- ordered AlSb0.75P0.25 in I-42m: Boltzmann equation in r2SCAN+rVV10 share of the lattice thermal conductivity that is tunnelling between modes at 300 K by the Boltzmann equation in r2SCAN 0.00 %, ratio of the best direction's lattice thermal conductivity to the worst's at 300 K by the Boltzmann equation in r2SCAN 1.19, lattice thermal conductivity in its worst direction at 300 K by the Boltzmann equation in r2SCAN 31.12 W/(m K), mean width of the phonons, as a share of their frequency, at 300 K by the Boltzmann equation in r2SCAN 0.40 %, mean lattice thermal conductivity in r2SCAN with dispersion forces at 300 K 35.0 W/(m K)
- ordered In0.5Al0.5Sb in P-4m2: Boltzmann equation in r2SCAN+rVV10 share of the lattice thermal conductivity that is tunnelling between modes at 300 K by the Boltzmann equation in r2SCAN 0.00 %, ratio of the best direction's lattice thermal conductivity to the worst's at 300 K by the Boltzmann equation in r2SCAN 1.26, lattice thermal conductivity in its worst direction at 300 K by the Boltzmann equation in r2SCAN 13.75 W/(m K), mean width of the phonons, as a share of their frequency, at 300 K by the Boltzmann equation in r2SCAN 0.60 %, mean lattice thermal conductivity at 300 K by the Boltzmann equation in r2SCAN 16.18 W/(m K)
- La2Sn2O7 in Fd-3m: Boltzmann equation in r2SCAN share of the lattice thermal conductivity that is tunnelling between modes at 300 K by the Boltzmann equation in r2SCAN 5.72 %, ratio of the best direction's lattice thermal conductivity to the worst's at 300 K by the Boltzmann equation in r2SCAN 1.00, lattice thermal conductivity in its worst direction at 300 K by the Boltzmann equation in r2SCAN 7.41 W/(m K), mean width of the phonons, as a share of their frequency, at 300 K by the Boltzmann equation in r2SCAN 2.06 %, mean lattice thermal conductivity at 300 K by the Boltzmann equation in r2SCAN 7.41 W/(m K), mean lattice thermal conductivity in r2SCAN at 300 K in grains of 20 nm 2.4 W/(m K)
- Sc3CrO6 in R-3: Boltzmann equation in r2SCAN share of the lattice thermal conductivity that is tunnelling between modes at 300 K by the Boltzmann equation in r2SCAN 3.70 %, mean width of the phonons, as a share of their frequency, at 300 K by the Boltzmann equation in r2SCAN 0.94 %